DFT results

| compound | symmetry | case | theory | remark | result |
|---|---|---|---|---|---|
| LaMoN3 | Pmc21 | +0.8% uniaxial strain along [010] | PBEsol | without LO-TO splitting | highest optical phonon frequency at Γ 908 cm^-1 |
| Ca₂CN₂Cl₂ | #12 | - | r2SCANh | - | magnetization M 0.00 μB/atom |
| Ag₂GeTe₃ | #9 | - | HSE06 with spin–orbit coupling | - | σ3/τ (undoped, 300 K) 0.0025 ×10¹⁸ per Ω m s; σ3/τ (undoped, 600 K) 0.11 ×10¹⁸ per Ω m s; σ3/τ (undoped, 900 K) 0.47 ×10¹⁸ per Ω m s |
| UTlKBr₆ | #163 | - | HSE06 | - | largest magnitude of the magnetisation integrated over one U-centred atomic sphere 1.94 μ_B |
| In0.5625Al0.1875Ga0.25As0.0625P0.6875Sb0.25/InP on InP(001) | - | - | HSE06 with spin–orbit coupling | - | hole barrier from In₀.₅₆₂₅Al₀.₁₈₇₅Ga₀.₂₅As₀.₀₆₂₅P₀.₆₈₇₅Sb₀.₂₅ into InP 0.377 eV; calculated energy gap of In₀.₅₆₂₅Al₀.₁₈₇₅Ga₀.₂₅As₀.₀₆₂₅P₀.₆₈₇₅Sb₀.₂₅ 1.20 eV; calculated energy gap of InP 1.38 eV |
| AuRb₃Cl₂ | #71 | - | PBEsol | without LO-TO splitting | highest optical phonon frequency at Γ 123 cm^-1 |
| RuTbSi | #62 | - | r2SCAN | - | second-order elastic constant C44 69.5 GPa; second-order elastic constant C55 46.7 GPa; second-order elastic constant C66 85.5 GPa |
| SrBa₂Sb₂ | #14 | - | r2SCAN with spin–orbit coupling | - | band gap Eg including spin-orbit coupling (r2SCAN) 1.49 eV |